{"formula": "Ti4N3S", "sg": "P63/mmc", "xc": "r²SCAN", "remark": "metallic, and in good metals electrons carry most of the heat", "Pugh's ratio B/G": 1.48, "longitudinal elastic wave velocity (vl) [km s⁻¹]": 9.43, "transverse acoustic velocity [km s⁻¹]": 5.62, "average speed of sound [km s⁻¹]": 6.22, "Debye temperature TD [K]": 841, "minimum lattice thermal conductivity [W/mK]": 2.4}
{"formula": "trigonal FeGaTeO6", "sg": "P-31c", "xc": "r2SCAN+U", "electron effective mass m* [m0]": 6.70}
{"formula": "cubic Sr3NF3", "sg": "Pm-3m", "case": "(110) face, terminated by half a plane of Sr2F2 over SrNF", "xc": "r²SCAN", "remark": "The ionisation energy lies outside the usual range, so it may be wrong", "surface energy per unit area [J/m²]": 0.6}
{"formula": "triclinic Li2Ag4P6O18·2H2O", "sg": "P-1", "case": "(101) face, terminated by H over half a plane of O, Li, AgH, O and O", "xc": "r²SCAN", "surface relaxation Δz of the outer H atoms (relative to the slab center, outward positive) [Å]": 0.09}
{"formula": "Ag(001) on LaAlO3(10−10) (rhombohedral perovskite structure)", "xc": "r2SCAN+rVV10", "remark": "this method failed a lab check: a work of adhesion's change between two substrates", "interfacial work of separation [J/m²]": 0.77, "work of adhesion (limited to the metal's work of cohesion) [J/m²]": 0.77, "Young's contact angle [deg]": 114}
{"formula": "tetragonal Au6ZnBi", "sg": "P4/mmm", "xc": "r²SCAN", "ρλ along the worst axis [×10⁻¹⁶ Ω m²]": 15.4}
{"formula": "tetragonal Y2Ni3IrGe4", "sg": "P-4m2", "xc": "r²SCAN", "slope of ln(magnetic moment) vs. ln(volume)": 7.06, "K [GPa]": 139}
{"formula": "HfZn12", "sg": "I4/mmm", "xc": "r²SCAN", "G-modulus [GPa]": 61.5, "Young's modulus [GPa]": 155, "Poisson coefficient": 0.26, "D_calc [g/cc]": 8.50, "K [GPa]": 108, "universal elastic anisotropy index": 0.32}
{"formula": "monoclinic Zn4V2O9", "sg": "P21", "case": "Al-on-Zn substitution (Al_Zn), 2a site at x = 0.28, y = 0.7, z = 0.39, growth conditions giving the lowest defect formation energy", "xc": "r2SCAN with HSE06 band edges", "remark": "further charges may be stable", "defect formation energy of the +1 charge state for EF at the valence band edge [eV]": -2.28}
{"formula": "hexagonal ScNb3Se6", "sg": "P63/mcm", "xc": "r²SCAN", "average atomic basin volume of scandium from Bader analysis [Å3]": 10.8, "average atomic basin volume of niobium from Bader analysis [Å3]": 14.7, "average atomic basin volume of selenium from Bader analysis [Å3]": 26.6}
{"formula": "orthorhombic HgBe2Te3", "sg": "Imm2", "xc": "SG4", "volume per atom [A^3/atom]": 25}
{"formula": "rock-salt-derived Mg2NbN3", "sg": "C2/m", "xc": "AFQMC on cohesion (against r2SCAN)", "auxiliary-field quantum Monte Carlo correction to the cohesive energy [eV/atom]": 0.07}
{"formula": "tetragonal TaFeRu2", "sg": "P4/mmm", "xc": "r²SCAN", "plasma frequency [eV]": 3.79, "root mean square (RMS) electron velocity on the Fermi surface [×10⁵ m/s]": 5.43, "figure of merit ρ0λ [×10⁻¹⁶ Ω m²]": 19.3, "minimum plasma frequency [eV]": 2.60, "maximum Drude plasma frequency [eV]": 4.27, "resistivity × MFP along the best axis [×10⁻¹⁶ Ω m²]": 14.7}
{"formula": "orthorhombic ordered GeTe0.25Se0.75", "sg": "Pmn21", "case": "missing Se atom (VSe), at (0, 0.76, 0.03), Wyckoff 2a", "xc": "r2SCAN+rVV10 with HSE06 band edges", "remark": "further charges may be stable; By its imaginary polar vibration the perfect crystal would distort at 0 K, and these numbers are for the undistorted form", "ZPL (e⁻ capture at q = +2) [eV]": 0.45, "reorganization energy for electron capture by the q = +2 defect [eV]": 0.18, "mean phonon energy Eph for capture of an electron by the +2 charge state [meV]": 17, "Huang–Rhys factor (lower bound) for electron capture in the +2 charge state": 10.7, "classical barrier for nonradiative electron capture in the +2 charge state [eV]": 0.10, "vertical emission energy for radiative electron capture by the +2 state [eV]": 0.27}
{"formula": "triclinic C11H8Cl4N3ORe", "sg": "P-1", "xc": "r2SCAN+rVV10", "shortest Re–Cl bond length [Å]": 2.32}
{"formula": "monoclinic Cu6ZnGa2", "sg": "C2/m", "xc": "r²SCAN", "n(Ga 4p) per atom summed over filled states": 3.0, "Ga 4p-band center vs. EF (occupied states) [eV]": -4.08}